Computed values

Al2ZrN3 (Immm) by DFT-r2SCAN -> mean atomic volume 9.8 Å3/atom
NiAuSn (I4/mmm, #139) by DFT-PBEsol -> electronic DOS in a window of about ±0.2 eV centered on the Fermi energy 0.662 states/eV per atom, G_H 28.88 GPa, isotropic Young's modulus in the Voigt–Reuss–Hill (VRH) scheme 80.65 GPa, elastic constant C11 166.2 GPa, elastic constant C12 98.30 GPa, elastic constant C13 109.6 GPa
C22H20N4O6 (P-1, #2) by r2SCAN+rVV10 -> energy above the hull (EAH) 252 meV atom⁻¹, crystal binding energy relative to isolated atoms 5.07 eV atom⁻¹, volumetric mass density 1.48 g/cm³
rhombohedral La2CoMnO6, at 300 K by r2SCAN+U -> cubic anharmonic force as a percentage of the harmonic force at classical thermal displacements 14, percentage share of four-phonon interactions in the scattering of heat-conducting phonons 19, tunnelling contribution as a percentage of thermal conductivity 17
SmCuO2 (R-3m, #166) by DFT-r2SCAN -> number of 5d electrons per samarium atom in filled states 1.3, mean energy of the filled samarium 5d states measured from the valence band edge -3.57 eV, number of 3d electrons per copper atom in filled states 9.6, mean energy of the filled copper 3d states measured from the valence band edge -0.99 eV, number of 2p electrons per oxygen atom in filled states 5.0, mean energy of the filled oxygen 2p states measured from the valence band edge -3.43 eV
CaAgP (P-62m, #189) by r2SCAN with spin–orbit coupling (remark: The undoped crystal's own electrons and holes change the coefficient by 10 μV/K or more up to 10¹⁸ per cm³ at 300 K, up to 10¹⁹ at 600 K and up to 10¹⁹ at 900 K, and the second set's often at heavier doping and lower temperature too. Those values hang on the gap, and on giving electrons and holes the same relaxation time. r2SCAN usually makes a gap too narrow. HSE06 gives these bands a gap of 0.18 eV) -> intrinsic Seebeck coefficient at 300 K 15 uV/K, intrinsic Seebeck coefficient at 600 K 16 uV/K, intrinsic Seebeck coefficient at 900 K 14 uV/K
Ti4NbCN4 (I4/mmm) by DFT-r2SCAN -> mean atomic volume 9.9 Å3/atom
Lu(IO3)F2 (C2, #5) by r2SCAN with spin–orbit coupling -> magnitude of the valence-band spin splitting 0.00 meV, valence-band spin-splitting strength α_v 0.07 eV Å, conduction-band spin splitting Δ_c 130 meV, SOC-induced spin-splitting parameter α (conduction band) 0.45 eV Å